Within r²SCAN, a Ge-for-La substitution paired with an Y-for-La substitution in A-lanthanum oxide (remark: the host may rearrange around Ge_La–Y_La(-3)) is found to have a metastable charge-state transition level (-2/-3) referenced to the VBM of 3.43 eV.

technetium heptoxide (No. 61) was studied in r²SCAN+rVV10, where its electron effective mass m_n* (density of states) equals 4.6 m₀, its conduction band effective density of states N_c at 300 K equals 2.5e+20 cm^-3, its E_CB2 − E_CB1 equals 0.00 eV, its effective mass of a hole (m*_h) equals 2.9 m₀, its valence-band density-of-states effective mass equals 4.6 m₀ and its effective valence band density of states (300 K) equals 2.5e+20 cm^-3.

The (001) surface of Al6CrTi (No. 123) (top layer TiAl, then 2 Al) was studied in r²SCAN, where its vacuum work function equals 3.98 eV.

Within r²SCAN+rVV10 with HSE06 band edges, Im-3m Nb(100) deposited on I-42m NiSi3P4(100) (remark: this method failed a lab check: a barrier's change between two metals on one substrate) is found to have an E_c − E_F at the interface of 0.422 eV and an E_F − E_v at the interface of 0.491 eV.

a film of Fm-3m Ag(100) on P4/nmm SrTiN2(001) was studied in r²SCAN+rVV10, where its minimum interfacial distance equals 2.52 angstrom and its interface dipole (ID) equals 2.19 eV.

Within r²SCAN, Ba3Ta2CrO9 (P-3m1) (-2% uniaxial strain along [0001]) is found to have a strain averaged over the two transverse directions of 0.513 %.

SnSe5 (No. 12) was studied in GW (G0W0 from r²SCAN), where its calculated direct band gap equals 1.35 eV, its spectral weight of the quasiparticle peak at the VBM equals 0.74, its Z_CBM equals 0.77, its calculated E_g (with SOC) equals 0.80 eV and its calculated lowest direct energy gap with spin–orbit effects equals 1.35 eV.

Within r²SCAN, Bi4CoS7 (C2/m) is found to have a ratio of bulk modulus to shear modulus of 1.83, a longitudinal sound velocity of 3.23 km s⁻¹, a transverse elastic wave velocity v_t of 1.82 km s⁻¹, a Debye sound velocity v_D of 2.02 km s⁻¹, a Θ_D of 208 K and a minimum phonon thermal conductivity of 0.46 W m⁻¹ K⁻¹.

Within r²SCAN with HSE06 band edges, an interstitial H atom in magnesium germanium nitride (No. 122) (at the defect's most favorable μ limit) is found to have a defect formation energy ΔH_D,q (q = +1, E_F = E_V) of -0.67 eV and a defect formation energy ΔH_D,q (q = -1, E_F = E_V) of 5.55 eV.

Within r²SCAN, PuGe3 (No. 221) is found to have a G-modulus of 47 GPa.

Within r²SCAN, Cu4La (No. 119) is found to have an imaginary part of the interband dielectric function at 0.5 eV of 130, an imaginary part of the interband dielectric function at 0.75 eV of 73, an imaginary part of the interband dielectric function at 1 eV of 47, an imaginary part of the interband dielectric function at 1.25 eV of 33, an imaginary part of the interband dielectric function at 1.5 eV of 24 and an imaginary part of the interband dielectric function at 2 eV of 13.

Within r²SCAN, Cu and Ni on each other's sites in CuNiZr (No. 63) (charge: 0) is found to have a formation energy of a pair of neighbouring anti-site defects of 0.44 eV.

Within r²SCAN, ZnRu2O6 (P42/mnm) is found to have a largest sphere-integrated spin magnetisation of 1.25 μB and an altermagnetic stabilisation energy, min E_other − min E_AM of -49 meV per magnetic atom.

Within r²SCAN, CdZn3S3Se (Amm2) is found to have a formation energy per atom of -0.86 eV atom⁻¹.

Within r²SCAN+SOC, Rh2Ni (No. 63) is found to have a net spin magnetization of 0.65 T.

Within r²SCAN, Rb3Dy2TmO6 (C2/m) is found to have an occupation n_4p per Rb atom of 5.9, a rubidium 4p band centre (filled states only, valence band top at zero) of -10.01 eV, an occupation n_5d per Dy atom of 1.3, a dysprosium 5d band centre (filled states only, valence band top at zero) of -1.64 eV, an occupation n_5d per Tm atom of 1.3 and a thulium 5d band centre (filled states only, valence band top at zero) of -1.62 eV.

Within MS2, P2-NaCoO2 (P63/mmc) (+4.5% shear strain between [1-100] and [0001]) is found to have a calculated VBM–CBM gap of 2.25 eV.

Within r²SCAN, TaHf4C5 (No. 166) (remark: metallic, and in good metals electrons carry most of the heat) is found to have a ratio of bulk modulus to shear modulus of 1.26, a longitudinal sound velocity of 6.46 km s⁻¹, a transverse elastic wave velocity v_t of 4.01 km s⁻¹, a Debye sound velocity v_D of 4.42 km s⁻¹, a Θ_D of 572 K and a minimum phonon thermal conductivity of 1.5 W m⁻¹ K⁻¹.

Au4YCa (No. 38) was studied in r²SCAN, where its electronic DOS at the Fermi energy equals 0.50 per eV per atom.

A Eu-for-Ba substitution in tetragonal barium titanate (No. 99) was studied in r²SCAN with HSE06 band edges (remark: By its imaginary polar vibration the perfect crystal would distort at 0 K, and these numbers are for the undistorted form), where its zero-phonon line for hole capture in charge state 0 equals 2.10 eV, its E_rel (h⁺ capture at q = 0) equals 0.51 eV and its peak emission energy E_em for hole capture at charge 0 (if radiative) equals 1.60 eV.

Within r²SCAN+U+rVV10, the (001) surface of CrRbI3 (No. 15) (top layer Rb, then 2 I and, on the other side, top layer I, then Cr) is found to have an average surface energy of the two slab faces of 0.28 J m⁻², a depth of empty surface states below the conduction band minimum of 0.20 eV and a half the trace of the mean surface stress tensor (tensile positive) of 0.1 N/m.

Ga2MnBr4Cl4 (No. 12) was studied in HSE06, where its calculated direct band gap equals 4.51 eV.

Within r²SCAN, La6Zn5Al (Cmmm) is found to have a wavelength of the dip in R(λ) of 620 nm and a reflectance R(λ_dip) of 59 %.

Within r²SCAN, WNb7 (No. 139) is found to have a bandwidth of hyperbolic dispersion of 0.00 eV and a mean imaginary part of the interband dielectric function from 800 to 2500 nm of 15.

Within r²SCAN, Sr6Mg3Zn (P21/m) is found to have a nearest-neighbour Mg–Mg distance of 3.23 angstrom, a nearest-neighbour bond length d(Sr–Zn) of 3.25 angstrom and a nearest-neighbour bond length d(Sr–Mg) of 3.46 angstrom.

Within PET-MAD-S 1.6 (machine-learned potential), InBiPb2S5 (No. 36) (with the lattice vectors of Ba2BiInS5) (remark: without LO-TO splitting) is found to have a highest Γ-point phonon frequency of 332 cm-1.

RhNi6Mo2 (No. 12) was studied in r²SCAN, where its elastic constant C46 equals -6.7 GPa.

tin selenohypodiphosphate (No. 14) was studied in r²SCAN+rVV10 and r²SCAN, where its electron–LO-phonon coupling constant α_e equals 1.92, its electron-polaron binding energy E_b equals 29 meV, its electron effective mass including polaronic renormalisation equals 0.83 m₀, its hole–LO-phonon Fröhlich coupling α_h equals 1.95, its polaron binding energy E_p (holes) equals 30 meV and its polaron-renormalised hole mass equals 0.97 m₀.

Rh5Hf2Sb (No. 55) was studied in r²SCAN, where its N(E_F) including spin-orbit coupling equals 0.06 per eV per atom.

ordered Cd0.5Zn0.5Se (No. 122) was studied in r²SCAN and r²SCAN+rVV10 (remark: signs depend on the cell's orientation), where its electro-optic coefficient r63 equals -3.23 pm/V and its electro-optic coefficient r41 equals -3.06 pm/V.

zinc gallate (No. 74) was studied in HSE06, where its a-axis length equals 5.818 angstrom, its unit-cell edge length b equals 5.936 angstrom, its unit-cell edge length c equals 8.332 angstrom, its crystal density equals 6.205 g/cm3, its mean NN distance equals 1.913 angstrom and its mean bond length at the Zn site for 6-fold coordination equals 2.077 angstrom. As measured, ZnGa2O4 (Fd-3m) has a density of 6.15 g/cm³.

Ga4Ti2Ca (No. 139) was studied in SCAN+rVV10, where its formation energy per atom equals -0.54 eV atom⁻¹.